Simulation summary

rhombohedral YbAmO4 in R-3m, No. 166 by r2SCAN → colour parameter L* 56, colour parameter a* -9, colour coordinate b* 19, CIELAB chroma C* 21
tetragonal TiTa4Ir5 in P4/mmm, No. 123 by r2SCAN → colour parameter L* 76, colour parameter a* -2, colour coordinate b* -5, CIELAB chroma C* 6
Ru4Al3P in Pmmm by r2SCAN → colour parameter L* 67, colour parameter a* -2, colour coordinate b* -10, CIELAB chroma C* 10
rhombohedral VNi6 in R-3m, No. 166 by r2SCAN → colour parameter L* 87, colour parameter a* 2, colour coordinate b* 5, CIELAB chroma C* 5
tetragonal ordered Sr0.2Ca0.8Pd in P4/mmm, No. 123 by r2SCAN → colour parameter L* 85, colour parameter a* 1, colour coordinate b* 17, CIELAB chroma C* 17
rhombohedral Hf2Ir3In2 in R-3m, No. 166 by r2SCAN → colour parameter L* 73, colour parameter a* -2, colour coordinate b* 3, CIELAB chroma C* 3
cubic Pd2AgSb in Fm-3m, No. 225 by r2SCAN → colour parameter L* 70, colour parameter a* -11, colour coordinate b* -4, CIELAB chroma C* 11
Hf6NiIr5 in Immm by r2SCAN → colour parameter L* 71, colour parameter a* 3, colour coordinate b* 4, CIELAB chroma C* 4
YScPt4Ga2 in P-6m2 by r2SCAN → colour parameter L* 75, colour parameter a* 2, colour coordinate b* 4, CIELAB chroma C* 5
orthorhombic NiAsSe in Pca2_1, No. 29 by r2SCAN → colour parameter L* 76, colour parameter a* 3, colour coordinate b* -3, CIELAB chroma C* 4
hexagonal LuCuSn in P6_3mc, No. 186 by r2SCAN → colour parameter L* 81, colour parameter a* -2, colour coordinate b* 8, CIELAB chroma C* 8
tetragonal LaIrPO in P4/nmm, No. 129 by r2SCAN → colour parameter L* 64, colour parameter a* -5, colour coordinate b* -6, CIELAB chroma C* 8
tetragonal Y4AsS3 in I4/mmm, No. 139 by r2SCAN → colour parameter L* 66, colour parameter a* 37, colour coordinate b* 47, CIELAB chroma C* 60
orthorhombic Y3Rh3Zn in Cmcm, No. 63 by r2SCAN → colour parameter L* 77, colour parameter a* 3, colour coordinate b* 2, CIELAB chroma C* 4
tetragonal Y2Mg2Ru in I4/mmm, No. 139 by r2SCAN → colour parameter L* 81, colour parameter a* 0.00, colour coordinate b* 2, CIELAB chroma C* 2
tetragonal MnFeAl2 in I4/mmm, No. 139 by r2SCAN → colour parameter L* 78, colour parameter a* 0.00, colour coordinate b* 3, CIELAB chroma C* 3
Ti2AuSn in I4/mmm by r2SCAN → colour parameter L* 77, colour parameter a* 0.00, colour coordinate b* 3, CIELAB chroma C* 3
Ca6Au5Ga in Immm by r2SCAN → colour parameter L* 82, colour parameter a* 8, colour coordinate b* 32, CIELAB chroma C* 33
orthorhombic Mg4PdGa3 in Pmm2, No. 25 by r2SCAN → colour parameter L* 88, colour parameter a* 2, colour coordinate b* 2, CIELAB chroma C* 3
orthorhombic Sr3ZnIn2 in Cmmm, No. 65 by r2SCAN → colour parameter L* 82, colour parameter a* 0.00, colour coordinate b* 1, CIELAB chroma C* 1
tetragonal BaAg2Al6 in P4/mmm, No. 123 by r2SCAN → colour parameter L* 89, colour parameter a* 0.00, colour coordinate b* -1, CIELAB chroma C* 1
monoclinic La6BiP2Se3 in C2/m, No. 12 by r2SCAN+rVV10 → colour parameter L* 58, colour parameter a* -5, colour coordinate b* -3, CIELAB chroma C* 6
orthorhombic Y2Ag3Au2 in Cmmm, No. 65 by r2SCAN → colour parameter L* 81, colour parameter a* -2, colour coordinate b* 6, CIELAB chroma C* 6
Pd2CuAg in R3m by r2SCAN → colour parameter L* 82, colour parameter a* 0.00, colour coordinate b* 3, CIELAB chroma C* 3
tetragonal LaPdPtGa2 in P4/nmm, No. 129 by r2SCAN → colour parameter L* 78, colour parameter a* 3, colour coordinate b* 9, CIELAB chroma C* 10
orthorhombic Mg4Ni in Ibam, No. 72 by r2SCAN → colour parameter L* 88, colour parameter a* 1, colour coordinate b* -2, CIELAB chroma C* 3
tetragonal La2Ni3ZnGe4 in P-4m2, No. 115 by r2SCAN → colour parameter L* 72, colour parameter a* 0.00, colour coordinate b* 0.00, CIELAB chroma C* 0.00
tetragonal Pu5Ir3 in I4/mcm, No. 140 by r2SCAN → colour parameter L* 80, colour parameter a* 1, colour coordinate b* 4, CIELAB chroma C* 4
half-Heusler MnIrSb in F-43m, No. 216 by r2SCAN → colour parameter L* 69, colour parameter a* 4, colour coordinate b* -8, CIELAB chroma C* 9
rhombohedral BaAu6Zn12 in R-3m, No. 166 by r2SCAN → colour parameter L* 86, colour parameter a* -1, colour coordinate b* 1, CIELAB chroma C* 1
Y2NiRu in Amm2 by r2SCAN → colour parameter L* 80, colour parameter a* -1, colour coordinate b* 1, CIELAB chroma C* 2
hexagonal ZrCo6Ge6 in P6/mmm, No. 191 by r2SCAN → colour parameter L* 74, colour parameter a* -1, colour coordinate b* 0.00, CIELAB chroma C* 1